DFT-r2SCAN gives K2CaCeF8 [I-4m2] a mean atomic volume of 16 Å3/atom.
r2SCAN+rVV10 gives AuTa2S6 [C2/m] a CIELAB lightness L* of 63, a redness (a*) of -3, a b* value of -5 and a C* (CIELAB color) of 6.